Calculated properties

1. SrInAlTe4 (P4/nbm, #125), hole-type charge carriers: r²SCAN with spin–orbit coupling (remark: The undoped crystal's own electrons and holes change the coefficient by 10 μV/K or more up to 10¹⁸ per cm³ at 900 K, and the second set's often at heavier doping and lower temperature too. Those values hang on the gap, and on giving electrons and holes the same relaxation time. r2SCAN usually makes a gap too narrow. HSE06 gives these bands a gap of 1.27 eV) Seebeck coefficient at 300 K (doping 1e+18 per cm³) 564 μV/K, Seebeck coefficient at 300 K (doping 1e+19 per cm³) 367 μV/K, Seebeck coefficient at 300 K (doping 1e+20 per cm³) 181 μV/K, Seebeck coefficient at 300 K (doping 1e+21 per cm³) 48 μV/K
2. MgZr4O9 (C2/m), holes: HSE06 with spin–orbit coupling (remark: The holes are so heavy that they may hop rather than move in bands, which the calculation assumes) Seebeck coefficient at 300 K (doping 1e+18 per cm³) 617 μV/K, Seebeck coefficient at 300 K (doping 1e+19 per cm³) 418 μV/K, Seebeck coefficient at 300 K (doping 1e+20 per cm³) 223 μV/K, Seebeck coefficient at 300 K (doping 1e+21 per cm³) 56 μV/K
3. Li2Pt(OH)6 (P-3), holes: HSE06 with spin–orbit coupling (remark: The holes are so heavy that they may hop rather than move in bands, which the calculation assumes) Seebeck coefficient at 300 K (doping 1e+18 per cm³) 815 μV/K, Seebeck coefficient at 300 K (doping 1e+19 per cm³) 616 μV/K, Seebeck coefficient at 300 K (doping 1e+20 per cm³) 418 μV/K, Seebeck coefficient at 300 K (doping 1e+21 per cm³) 218 μV/K
4. inverse spinel Zn2SnO4 (P4_122, #91), hole-type charge carriers: r²SCAN with spin–orbit coupling Seebeck coefficient at 300 K (doping 1e+18 per cm³) 785 μV/K, Seebeck coefficient at 300 K (doping 1e+19 per cm³) 587 μV/K, Seebeck coefficient at 300 K (doping 1e+20 per cm³) 390 μV/K, Seebeck coefficient at 300 K (doping 1e+21 per cm³) 198 μV/K
5. Ba2Nb6O15(TeO3)2 (C2/m), holes: r²SCAN with spin–orbit coupling Seebeck coefficient at 300 K (doping 1e+18 per cm³) 700 μV/K, Seebeck coefficient at 300 K (doping 1e+19 per cm³) 502 μV/K, Seebeck coefficient at 300 K (doping 1e+20 per cm³) 309 μV/K, Seebeck coefficient at 300 K (doping 1e+21 per cm³) 142 μV/K
6. Ba2ZnWO6 (Fm-3m, #225), conduction electrons: HSE06 with spin–orbit coupling Seebeck coefficient at 300 K (doping 1e+18 per cm³) -658 μV/K, Seebeck coefficient at 300 K (doping 1e+19 per cm³) -460 μV/K, Seebeck coefficient at 300 K (doping 1e+20 per cm³) -266 μV/K, Seebeck coefficient at 300 K (doping 1e+21 per cm³) -102 μV/K
7. La2Ti2O5Se2 (C2/m, #12), conduction electrons: HSE06 with spin–orbit coupling Seebeck coefficient at 300 K (doping 1e+18 per cm³) -534 μV/K, Seebeck coefficient at 300 K (doping 1e+19 per cm³) -337 μV/K, Seebeck coefficient at 300 K (doping 1e+20 per cm³) -147 μV/K, Seebeck coefficient at 300 K (doping 1e+21 per cm³) -45 μV/K
8. ordered Mg0.5Hg0.5Te (I-42d, #122), hole-type charge carriers: HSE06 with spin–orbit coupling Seebeck coefficient at 300 K (doping 1e+18 per cm³) 489 μV/K, Seebeck coefficient at 300 K (doping 1e+19 per cm³) 294 μV/K, Seebeck coefficient at 300 K (doping 1e+20 per cm³) 122 μV/K, Seebeck coefficient at 300 K (doping 1e+21 per cm³) 34 μV/K
9. Ca2As (I4/mmm, #139), conduction electrons: HSE06 with spin–orbit coupling Seebeck coefficient at 300 K (doping 1e+18 per cm³) -530 μV/K, Seebeck coefficient at 300 K (doping 1e+19 per cm³) -335 μV/K, Seebeck coefficient at 300 K (doping 1e+20 per cm³) -144 μV/K, Seebeck coefficient at 300 K (doping 1e+21 per cm³) -25 μV/K
10. Ca4Cu3Zn2P5 (P6_3/mmc, #194), hole-type charge carriers: HSE06 with spin–orbit coupling Seebeck coefficient at 300 K (doping 1e+18 per cm³) 425 μV/K, Seebeck coefficient at 300 K (doping 1e+19 per cm³) 232 μV/K, Seebeck coefficient at 300 K (doping 1e+20 per cm³) 59 μV/K
11. Bi2P4O13 (C2/c, #15), hole-type charge carriers: r²SCAN with spin–orbit coupling Seebeck coefficient at 300 K (doping 1e+18 per cm³) 672 μV/K, Seebeck coefficient at 300 K (doping 1e+19 per cm³) 474 μV/K, Seebeck coefficient at 300 K (doping 1e+20 per cm³) 280 μV/K, Seebeck coefficient at 300 K (doping 1e+21 per cm³) 111 μV/K
12. MgGeSb2 (I-42d, #122), conduction electrons: r²SCAN with spin–orbit coupling (remark: The undoped crystal's own electrons and holes change the coefficient by 10 μV/K or more up to 10¹⁸ per cm³ at 600 K and up to 10¹⁹ at 900 K, and the second set's often at heavier doping and lower temperature too. Those values hang on the gap, and on giving electrons and holes the same relaxation time. r2SCAN usually makes a gap too narrow. HSE06 gives these bands a gap of 0.87 eV) Seebeck coefficient at 300 K (doping 1e+18 per cm³) -455 μV/K, Seebeck coefficient at 300 K (doping 1e+19 per cm³) -271 μV/K, Seebeck coefficient at 300 K (doping 1e+20 per cm³) -144 μV/K, Seebeck coefficient at 300 K (doping 1e+21 per cm³) -50 μV/K
13. BaGe2S5 (Fd-3m, #227), conduction electrons: HSE06 with spin–orbit coupling Seebeck coefficient at 300 K (doping 1e+18 per cm³) -609 μV/K, Seebeck coefficient at 300 K (doping 1e+19 per cm³) -411 μV/K, Seebeck coefficient at 300 K (doping 1e+20 per cm³) -215 μV/K, Seebeck coefficient at 300 K (doping 1e+21 per cm³) -47 μV/K
14. ScGaO3 (P63/mmc), holes: HSE06 with spin–orbit coupling Seebeck coefficient at 300 K (doping 1e+18 per cm³) 578 μV/K, Seebeck coefficient at 300 K (doping 1e+19 per cm³) 381 μV/K, Seebeck coefficient at 300 K (doping 1e+20 per cm³) 198 μV/K, Seebeck coefficient at 300 K (doping 1e+21 per cm³) 82 μV/K
15. CaSi7N10 (Pc, #7), conduction electrons: HSE06 with spin–orbit coupling Seebeck coefficient at 300 K (doping 1e+18 per cm³) -415 μV/K, Seebeck coefficient at 300 K (doping 1e+19 per cm³) -224 μV/K, Seebeck coefficient at 300 K (doping 1e+20 per cm³) -77 μV/K, Seebeck coefficient at 300 K (doping 1e+21 per cm³) -13 μV/K
16. gamma-MoC, hole-type charge carriers: r²SCAN with spin–orbit coupling (remark: The undoped crystal's own electrons and holes change the coefficient by 10 μV/K or more up to 10²¹ per cm³ at 300 K, up to 10²¹ at 600 K and up to 10²¹ at 900 K, and the second set's often at heavier doping and lower temperature too. Those values hang on the overlap, and on giving electrons and holes the same relaxation time. r2SCAN can close a real gap. HSE06 gives these bands no gap) Seebeck coefficient at 300 K (doping 1e+18 per cm³) 6 μV/K, Seebeck coefficient at 300 K (doping 1e+19 per cm³) 6 μV/K, Seebeck coefficient at 300 K (doping 1e+20 per cm³) 6 μV/K, Seebeck coefficient at 300 K (doping 1e+21 per cm³) 6 μV/K
17. ZnSn2F6 (P2_1/c, #14), conduction electrons: HSE06 with spin–orbit coupling Seebeck coefficient at 300 K (doping 1e+18 per cm³) -584 μV/K, Seebeck coefficient at 300 K (doping 1e+19 per cm³) -388 μV/K, Seebeck coefficient at 300 K (doping 1e+20 per cm³) -204 μV/K, Seebeck coefficient at 300 K (doping 1e+21 per cm³) -65 μV/K
18. Bi2TeO6 (P2_1/c, #14), hole-type charge carriers: r²SCAN with spin–orbit coupling (remark: The holes are so heavy that they may hop rather than move in bands, which the calculation assumes) Seebeck coefficient at 300 K (doping 1e+18 per cm³) 797 μV/K, Seebeck coefficient at 300 K (doping 1e+19 per cm³) 599 μV/K, Seebeck coefficient at 300 K (doping 1e+20 per cm³) 402 μV/K, Seebeck coefficient at 300 K (doping 1e+21 per cm³) 210 μV/K
19. ordered BeGeAs0.5P1.5 (C2, #5), hole-type charge carriers: HSE06 with spin–orbit coupling Seebeck coefficient at 300 K (doping 1e+18 per cm³) 428 μV/K, Seebeck coefficient at 300 K (doping 1e+19 per cm³) 248 μV/K, Seebeck coefficient at 300 K (doping 1e+20 per cm³) 115 μV/K, Seebeck coefficient at 300 K (doping 1e+21 per cm³) 38 μV/K
20. Dy2O2(CN2) (P-3m1, #164), conduction electrons: r²SCAN with spin–orbit coupling Seebeck coefficient at 300 K (doping 1e+18 per cm³) -458 μV/K, Seebeck coefficient at 300 K (doping 1e+19 per cm³) -264 μV/K, Seebeck coefficient at 300 K (doping 1e+20 per cm³) -102 μV/K, Seebeck coefficient at 300 K (doping 1e+21 per cm³) -53 μV/K
21. MoO3 (Pc), electrons: r²SCAN with spin–orbit coupling Seebeck coefficient at 300 K (doping 1e+18 per cm³) -637 μV/K, Seebeck coefficient at 300 K (doping 1e+19 per cm³) -440 μV/K, Seebeck coefficient at 300 K (doping 1e+20 per cm³) -249 μV/K, Seebeck coefficient at 300 K (doping 1e+21 per cm³) -91 μV/K
22. AgTeO3 (P21/m), electrons: r²SCAN with spin–orbit coupling Seebeck coefficient at 300 K (doping 1e+18 per cm³) -583 μV/K, Seebeck coefficient at 300 K (doping 1e+19 per cm³) -385 μV/K, Seebeck coefficient at 300 K (doping 1e+20 per cm³) -190 μV/K, Seebeck coefficient at 300 K (doping 1e+21 per cm³) -46 μV/K
23. BaGa2H2 (P-3m1, #164), conduction electrons: r²SCAN with spin–orbit coupling (remark: The undoped crystal's own electrons and holes change the coefficient by 10 μV/K or more up to 10²⁰ per cm³ at 300 K, up to 10²⁰ at 600 K and up to 10²⁰ at 900 K, and the second set's often at heavier doping and lower temperature too. Those values hang on the overlap, and on giving electrons and holes the same relaxation time. r2SCAN can close a real gap. HSE06 gives these bands no gap) Seebeck coefficient at 300 K (doping 1e+18 per cm³) -16 μV/K, Seebeck coefficient at 300 K (doping 1e+19 per cm³) -17 μV/K, Seebeck coefficient at 300 K (doping 1e+20 per cm³) -22 μV/K, Seebeck coefficient at 300 K (doping 1e+21 per cm³) -24 μV/K
24. Na2SO4-V, conduction electrons: HSE06 with spin–orbit coupling Seebeck coefficient at 300 K (doping 1e+18 per cm³) -410 μV/K, Seebeck coefficient at 300 K (doping 1e+19 per cm³) -219 μV/K, Seebeck coefficient at 300 K (doping 1e+20 per cm³) -72 μV/K